Computed values

According to PBEsol, Cu2AlGaCl8 (C2) has a static dielectric constant of 4.8.

At the r2SCAN level, NiAs-type CrSe(10-10) (P63/mmc) shows a work function of 4.78 eV.

At the r2SCAN+rVV10 level, Sn2CuMgAs4 (I-4) shows a states at the Fermi level per eV per atom of its element (Cu 3d) of 0.54, a states at the Fermi level per eV per atom of its element (Sn 5s) of 0.011, a states at the Fermi level per eV per atom of its element (Sn 5p) of 0.097, a states at the Fermi level per eV per atom of its element (As 4s) of 0.017 and a states at the Fermi level per eV per atom of its element (As 4p) of 0.61.

According to LDA, SnNbTa(110) (I4mm) (film thickness 12.4 Å) has a density of states within about 0.2 eV of the Fermi level of 1.116 states/eV per atom.

According to r2SCAN + SOC, electrons in Ba2TeSe2 (I4/mmm) has a Seebeck coefficient at 600 K (doping 1e+18 per cm³) of -588 μV/K, a Seebeck coefficient at 600 K (doping 1e+19 per cm³) of -391 μV/K, a Seebeck coefficient at 600 K (doping 1e+20 per cm³) of -207 μV/K and a Seebeck coefficient at 600 K (doping 1e+21 per cm³) of -75 μV/K.

At the PBEsol level, Na10AsPO8Te2 (P-4m2) shows a mean electronic relative permittivity of 3.060, a long-wavelength refractive index (mean over directions) of 1.749 and a birefringence (extraordinary less ordinary index) of -0.004.

According to r2SCAN, PbMnSr (P4/nmm) (at the lattice parameters of SrMnGe) has a density of states within about 0.2 eV of the Fermi level of 0.536 states/eV per atom, a spin polarisation near the Fermi level of -6.40 % and a largest spin moment on one atom of 3.652 μB.

According to r2SCAN, GaIn3As2Sb2 (Pmm2) (+1% strain applied along the [010] axis) has an energy relative to the unstrained cell of 0.719 meV/atom and a uniaxial stress, positive in tension of 0.742 GPa.

At the r2SCAN level, La_{Zr}-P_{Si} in zircon-type ZrSiO4 shows a lowest energy found relative to the nearest pair (charge 0, 4.68 Å apart) of 0.28 eV.

According to r2SCAN, Co2NbTi (P4/mmm) has a states at the Fermi level of 0.67 per eV per atom.

According to r2SCAN+rVV10, UPb2Tl2S6 (C2/m) has an energy above hull of 47 meV/atom, a cohesive energy of 4.08 eV/atom, a density of 6.55 g/cm³ and a formation energy with spin-orbit coupling of -0.810 eV/atom.

According to r2SCAN, La6CoRhIn2 (P-1) has a plasma frequency of 2.59 eV, a rms Fermi velocity of 3.05 ×10⁵ m/s, a resistivity times mean free path of 24.1 ×10⁻¹⁶ Ω m², a lowest plasma frequency of 2.47 eV, a highest plasma frequency of 2.77 eV and a resistivity times mean free path along best axis of 21.0 ×10⁻¹⁶ Ω m².